First-principles data

compound & space group & functional & remark & result \\
\hline
RuMnCoSi (ruthenium manganese cobalt silicide) & F-43m, no. 216 & PBE & - & volume of the conventional unit cell (Z = 4) 195.5 Å³ \\
Al₄AsPTe₃ & P-6m2, no. 187 & MACE-MPA-0 (machine-learned potential) & - & cell volume 242.4 Å³; number of formula units Z 1 \\
intermetallic MnFeCd & Pnma, no. 62 & HSE06 & doubtful & unit cell volume 206.4 Å³; number of atoms in the cell 12; volume per atom 17.20 Å³ \\
intermetallic V₂CrRh₅ & Imm2, no. 44 & PET-OMat-S (machine-learned potential) & - & unit cell volume (32 atoms) 434.8 Å³ \\
Zr₂Ta₂C₃ (zirconium tantalum carbide) & C2/m, no. 12 & MACE-MPA-0 (machine-learned potential) & - & unit-cell volume 188.4 Å³; number of atoms in the cell 14 \\
CsMn₂P₂ (cesium manganese phosphide) & I4/mmm, no. 139 & PBEsol & - & cell volume 203.2 Å³; number of formula units Z 2 \\
Rh₅S₂Te₂V & P4mm, no. 99 & r2SCAN+rVV10 & - & cell volume 171.9 Å³; number of formula units Z 1 \\
NaCaVO4 & Cmcm & r2SCAN & - & volume of the conventional unit cell 387.5 Å³; number of formula units Z 4 \\
Al₅BN₆ & P3m1, no. 156 & SevenNet-0 (machine-learned potential) & - & volume of the unit cell 118.8 Å³; number of atoms in the cell 12 \\
C₁₅H₁₃IN₂OS & P-1, no. 2 & r2SCAN+rVV10 & - & unit-cell volume 712.8 Å³; number of formula units Z 2 \\
intermetallic LaRhIn₅ & P4/mmm, no. 123 & LDA & - & volume of the unit cell (Z = 1) 158.7 Å³ \\
SnPb5Te6 & P-31m & PBEsol & - & unit-cell volume (Z = 1) 402.5 Å³ \\
Ni3Mn9O16 & P1 & r2SCAN+U & - & unit cell volume (Z = 1) 301.3 Å³; volume per atom 10.76 Å³ \\
NbW₃Se₈ (niobium tungsten selenide) & Pmm2, no. 25 & r2SCAN+D3(BJ) & - & conventional cell volume (12 atoms) 250.0 Å³ \\
LiEu₂CuGe₂ (lithium europium copper germanide) & Imm2, no. 44 & PBE & - & unit cell volume 267.2 Å³; number of atoms in the cell 12; volume per atom 22.27 Å³ \\
Zn3Se2Te & P31m & PET-OMAD-S (machine-learned potential) & - & unit cell volume 290.4 Å³; number of atoms in the cell 12; volume per atom 24.20 Å³ \\
AgTaO₃ (silver tantalum oxide) & R-3c, no. 167 & PBEsol & - & cell volume V (hexagonal axes, Z = 6) 359.2 Å³ \\
HfTi₇N₈ (hafnium titanium nitride) & Fm-3m, no. 225 & r2SCAN & - & unit-cell volume 625.9 Å³; number of formula units Z 4 \\
Ba2Au3Zn4Ga & P-4m2 & r2SCAN & - & unit cell volume (Z = 1) 225.1 Å³ \\
AgAsBiI & R3m, no. 160 & LDA & - & unit cell volume (hexagonal axes, Z = 3) 321.5 Å³ \\
MgTi₄N₅ (magnesium titanium nitride) & Immm, no. 71 & PBEsol & - & cell volume V (Z = 2) 187.2 Å³; volume per atom 9.361 Å³ \\
BGeNaO₈Si₂ & P-1, no. 2 & r2SCAN+rVV10 & - & volume of the conventional unit cell 298.7 Å³; number of atoms in the cell 26 \\
intermetallic HfCo₄Al₈ & I4/mmm, no. 139 & PBEsol & - & cell volume (26 atoms) 350.6 Å³ \\
Re3H & P-31m & r2SCAN & - & cell volume 91.68 Å³; number of atoms in the cell 8 \\